Calculated properties

(103) tetragonal YRu2P2 surface in I4/mmm, No. 139, terminated by Ru over P by r²SCAN => surface energy 1.49 J/m²
BeSiAsP in I212121, (001) surface, ending in half a plane of As over BeSi by r²SCAN => surface energy 1.29 J/m²
(100) tetragonal Ag2Sn surface in I4/mmm, No. 139, film 9.1 angstroms in thickness by HISS+SOC (remark: doubtful: it includes the strain energy of another functional's geometry) => surface energy 0.63 J/m²
(118) tetragonal Fe4Pt surface in I4/mmm, No. 139 by r²SCAN => surface energy 2.39 J/m²
(11-20) hexagonal HfMo2 surface in P63/mmc, No. 194 by r²SCAN => surface energy 2.90 J/m²
(0001) rhombohedral Hf3TaC4 surface in R-3m, No. 166, terminated by half a layer of Ta over C by r²SCAN => surface energy 4.36 J/m²
HfZr2Ag in P4/mmm, (110) surface, 8.9 Å film by r²SCAN => surface energy 1.76 J/m²
(001) orthorhombic Mn3Pd5 surface in Cmmm, No. 65 by r²SCAN => surface energy 1.69 J/m²
(12-32) rhombohedral PtICl surface in R-3m, No. 166 by r2SCAN+rVV10 => surface energy 0.18 J/m²
CaMn2F6 in P42/mnm, (100) surface by r²SCAN => surface energy 0.62 J/m²
(311) orthorhombic Ba2CuF6 surface in Cmce, No. 64, terminated by F over 2 F by r²SCAN => surface energy 0.46 J/m²
InGaF6 in R-3, (11-20) surface, 5.2 Å film by HISS (remark: doubtful: it includes the strain energy of another functional's geometry) => surface energy 0.77 J/m²
Li5Te4F in I-4, (310) surface by r2SCAN+rVV10 => surface energy 0.21 J/m²
(010) monoclinic Mg3ZnO4 surface in Cm, No. 8, film 6.6 angstroms in thickness by GGA-PBEsol => surface energy 1.34 J/m²
BaO3 in P-421m, (210) surface by r²SCAN => surface energy 0.78 J/m²
(110) tetragonal YbPb surface in P4/mmm, No. 123, film 7.5 angstroms in thickness by r2SCAN+SOC (remark: doubtful: it includes the strain energy of another functional's geometry) => surface energy 0.61 J/m²
(10-10) MgZn2-type ScTc2 surface, film 9.0 angstroms in thickness by GAM (remark: doubtful: it includes the strain energy of another functional's geometry) => surface energy 2.35 J/m²
(101) distorted-rutile niobium(IV) oxide surface in I41/a, No. 88 by r²SCAN (remark: perhaps lowered by a distortion) => surface energy 1.29 J/m²
ScPdGa in Pnma, (001) surface, 7.5 Å film by r2SCAN+SOC => surface energy 1.85 J/m²
tetragonal Na4Li(CN2)2(N3) in I4/mmm, No. 139, (101) facet by r²SCAN (remark: may be polar) => surface energy 0.73 J/m²
Rb2ReCl6 in Fm-3m, (111) surface, 5.7 Å film by r2SCAN+D3(BJ) (remark: not the ground state; doubtful: it includes the strain energy of another functional's geometry) => surface energy 0.15 J/m²
tetragonal CuN3 (cuprous azide) in I41/amd, No. 141, (112) facet by r2SCAN+rVV10 (remark: perhaps lowered by a distortion) => surface energy 0.30 J/m²
(10-10) hexagonal La3CoAl3Si2 surface in P-62m, No. 189, film 12.2 angstroms in thickness by r²SCAN => surface energy 1.04 J/m²
(0001) rhombohedral Zn4Al surface in R-3m, No. 166, film 10.9 angstroms in thickness by r²SCAN => surface energy 0.67 J/m²
(110) tetragonal Sc5Co4Ni surface in P4/mmm, No. 123, terminated by Sc5Co4Ni over Sc5Co4Ni by r²SCAN => surface energy 1.82 J/m²
orthorhombic ZnO (zinc monoxide) in Pnma, No. 62, (001) facet, film 10.4 angstroms in thickness by r²SCAN => surface energy 0.67 J/m²
(110) monoclinic LiGeTaO5 surface in C2/c, No. 15, terminated by Ge over LiO2 by r²SCAN => surface energy 1.07 J/m²
(10-11) hexagonal Li6Pd5As surface in P-62m, No. 189 by r²SCAN => surface energy 0.82 J/m²
Li3MoO4 in I-42m, (301) surface by r2SCAN+U => surface energy 0.80 J/m²
ErMnAl in Imma, (031) surface by r²SCAN => surface energy 1.55 J/m²
SrAu2AgZn2 in P-3m1, (10-10) surface, 7.7 Å film by r2SCAN+SOC (remark: doubtful: it includes the strain energy of another functional's geometry) => surface energy 1.07 J/m²
(10-1) monoclinic Sc6Bi5Te surface in C2/m, No. 12, terminated by Sc6Bi5Te over Sc6Bi5Te by r2SCAN+rVV10 => surface energy 0.63 J/m²